Simulation summary

Task: estimate the r2SCAN+rVV10 result for C16H15BrN2OS2 (P-1, triclinic).
Answer: electron mass (along a) 1.3 m_e